Ga3AlAs4 (space group Cm) / MACE-MPA-0 (machine-learned potential) / unit cell volume: 377.2 Å³ / number of formula units Z: 2 / volume per atom: 23.57 Å³
RbLi2TeF (space group P4/mmm) / SevenNet-0 (machine-learned potential) / cell volume (Z = 1): 119.2 Å³
Au2In3Ag (space group R3m) / PET-OMAD-S (machine-learned potential) / cell volume (hexagonal axes): 403.7 Å³ / number of atoms in the cell: 18 / volume per atom: 22.43 Å³
Ba2SbNbSe6 (space group P-3m1) / GGA-PBEsol / unit cell volume (Z = 1): 286.4 Å³ / volume per atom: 28.64 Å³
K2ZnO2 (space group I4/mmm) / r²SCAN / volume of the unit cell: 200.7 Å³ / number of formula units Z: 2 / volume per atom: 20.07 Å³
TaVN2 (space group Pmm2) / GGA-PBEsol / cell volume V: 38.35 Å³ / number of formula units Z: 1
MnRhTiTe4 (space group P1) / r²SCAN / cell volume V: 343.1 Å³ / number of atoms in the cell: 14 / volume per atom: 24.51 Å³
InGa4Sb5 (space group R3m) / SevenNet-l3i5 (machine-learned potential) / unit-cell volume (hexagonal axes): 933.5 Å³ / number of formula units Z: 3
CsBi2 (space group Fd-3m) / PBE+D3 / volume of the conventional unit cell (Z = 8): 942.4 Å³
TiBr2 (space group P63/mmc) / HSE06+D3 / volume of the unit cell: 142.9 Å³ / number of formula units Z: 2
LiTi2Zn2Al (space group P4/mmm) / r²SCAN / cell volume (6 atoms): 90.96 Å³
ScAlIn2O6 (space group R3) / MACE-MPA-0 (machine-learned potential) / unit cell volume (hexagonal axes): 350.2 Å³ / number of atoms in the cell: 30